With r²SCAN+rVV10, we obtain for PrAlO3 (space group R-3c) a density of 6.73 g/cm³ and an energy above competing phases of -122 meV/atom.
With r²SCAN, we obtain for the (1-10) surface of CaH4As2O8 (space group P-1) (H-terminated, with O beneath) a surface energy of 0.41 J/m².
Calculations on Y4AuS2 (space group Cmcm) with r²SCAN yield a reflectance (450 nm) of 34 %, a reflectance (550 nm) of 37 %, a reflectance (633 nm) of 44 % and a reflectance (650 nm) of 47 %.
Calculations on the (310) surface of BiTl (space group Pm-3m) with r²SCAN yield a work function of 3.81 eV.
Calculations on ThPdBaSe3 (space group Cmcm) with r²SCAN+rVV10 yield a mean electron effective mass of 1.50 electron masses.
Calculations on interstitial H in Ga2TeSe2 (space group I41md) with r²SCAN+rVV10 with HSE06 band edges yield a transition level above valence band (+1/-1) of 1.49 eV and a transition level below conduction band (+1/-1) of 1.04 eV.
Calculations on Ga3PtCa2 (space group Cm) with r²SCAN yield a formation energy of -0.79 eV per atom.
With HSE06, we obtain for a slab cut parallel to the (110) plane of RuBa2NaO6 (≈12 Å thick, O → S substitution at the outermost O sites) a largest spin moment on one atom of 1.330 μB.
Calculations on RhRu2YB2 (space group Cmmm) with r²SCAN yield a nearest neighbours (Ru–B) of 2.17 Å, a nearest neighbours (Rh–B) of 2.22 Å and a nearest neighbours (Y–Y) of 3.01 Å.
With r²SCAN, we obtain for PbSc2NpO8 (space group Cmmm) a field gradient Vzz (Pb) of -32.3 ×10²¹ V/m², a field gradient's asymmetry (Pb) of 0.55, a field gradient Vzz (Sc) of 2.69 ×10²¹ V/m², a field gradient's asymmetry (Sc) of 0.44, a quadrupole coupling size (Sc) of 14.3 MHz and a highest NQR line (Sc) of 3.01 MHz.
With r²SCAN+rVV10, we obtain for hexagonal La2O3 (space group P-3m1) an elastic constant C33 of 134 GPa, an elastic constant C44 of 67.8 GPa and an elastic constant C66 of 43.7 GPa.
Calculations on SrScSn (space group P4/nmm) with r²SCAN yield a bulk modulus of 42 GPa.